Computed values

With r²SCAN+rVV10, we obtain for Heusler MgNi2In a volume of the unit cell (16 atoms) of 226.4 Å³ and a volume per atom of 14.15 Å³. Calculations on Mn3P2 (P4_2/mcm, no. 132) with r²SCAN+rVV10 yield a volume of the unit cell of 178.2 Å³ and a number of formula units Z of 2. With DFT (r2SCAN), we obtain for MoFeP (P21/m) a volume of the unit cell (Z = 6) of 217.3 Å³ and a volume per atom of 12.07 Å³. Calculations on Hf5Ti2B2 (Cmmm, no. 65) with DFT (r2SCAN) yield a volume of the unit cell (Z = 2) of 308.0 Å³. Calculations on TiBiAl2O6 (R32) with MACE-MPA-0 (machine-learned potential) yield a volume of the unit cell (hexagonal axes) of 311.1 Å³ and a number of formula units Z of 3. With TM, we obtain for Y4SiPSe2 (P2/m, no. 10) a volume of the unit cell (Z = 1) of 188.8 Å³. With EAM (force field), we obtain for TaNi3 (P6_3/mmc, no. 194) a volume of the unit cell (Z = 2) of 95.06 Å³. Calculations on Hf2MnCo2 (Immm, no. 71) with DFT (r2SCAN) yield a volume of the unit cell (10 atoms) of 154.7 Å³. With DFT-PBEsol, we obtain for Cs2TlPO4 (Imm2) a volume of the unit cell of 334.0 Å³ and a number of atoms in the cell of 16. Calculations on AgCuPdGe (F-43m, no. 216) with PET-MAD-S 1.6 (machine-learned potential) yield a volume of the unit cell of 234.7 Å³ and a number of formula units Z of 4. With N12, we obtain for Cs2SeI6 (Fm-3m) a volume of the unit cell of 1596 Å³, a number of formula units Z of 4 and a volume per atom of 44.32 Å³. With r²SCAN+rVV10, we obtain for ThTe2 (P42_12, no. 90) a volume of the unit cell (30 atoms) of 1003 Å³. With revTPSS, we obtain for Li2TaNbO6 (Amm2, no. 38) a volume of the unit cell of 286.1 Å³ and a number of atoms in the cell of 20. Calculations on CoNi4 (I4/m) with DFT (r2SCAN) yield a volume of the unit cell (10 atoms) of 105.4 Å³. Calculations on Ti2SnRu3O12 (I4_1md, no. 109) with r²SCAN+U yield a volume of the unit cell of 779.8 Å³, a number of atoms in the cell of 72 and a volume per atom of 10.83 Å³. With DFT-PBEsol, we obtain for V5Ta (P-62m, no. 189) a volume of the unit cell of 84.98 Å³ and a number of formula units Z of 1. With DFT-PBE, we obtain for Hf4PtSi3 (Pm) a volume of the unit cell of 143.4 Å³ and a number of formula units Z of 1. Calculations on Hf6ReGa2 (P-62m, no. 189) with DFT-PBEsol yield a volume of the unit cell of 173.5 Å³ and a number of formula units Z of 1. With DFT-PBE, we obtain for HfVN2 (P-6m2, no. 187) a volume of the unit cell (4 atoms) of 40.76 Å³. With DFT (r2SCAN), we obtain for KCu2Cl4F (P2_1/c, no. 14) a volume of the unit cell (Z = 4) of 768.0 Å³ and a volume per atom of 24.00 Å³. Calculations on SnGe3 (P63mc) with GFN1-xTB (tight binding) yield a volume of the unit cell of 209.3 Å³ and a number of formula units Z of 2. With DFT-PBEsol, we obtain for Mo10AlSn (C2/m, no. 12) a volume of the unit cell of 374.0 Å³ and a number of formula units Z of 2. Calculations on MgMoCo (Ama2) with DFT (r2SCAN) yield a volume of the unit cell of 2529 Å³ and a number of atoms in the cell of 156. With hybrid DFT (HSE06), we obtain for K2InGaTe4 (I-4, no. 82) a volume of the unit cell of 627.6 Å³, a number of atoms in the cell of 16 and a volume per atom of 39.23 Å³.